First-principles data

WO(PO4) [P212121] by r2SCAN+U and HSE06 => highest polar longitudinal optical phonon frequency 1242 cm-1
ZrTe [Fm-3m] by DFT (r2SCAN) => density of electronic states g(E) within roughly 0.2 eV on either side of the Fermi level 1.016 states/eV per atom, average Fermi velocity 5.923 10⁵ m/s, ΔE relative to P-6m2 429.7 meV/atom
Cs4CuNi3As4 [P1] by hybrid DFT (HSE06) => density of electronic states g(E) within roughly 0.4 eV on either side of the Fermi level 0.372 states/eV per atom
Pd4CuAl [C2/m] by DFT (r2SCAN) => PDOS(E_F) of palladium 4d orbitals per eV per atom of Pd 0.25, PDOS(E_F) of copper 3d orbitals per eV per atom of Cu 0.17, PDOS(E_F) of aluminum 3p orbitals per eV per atom of Al 0.23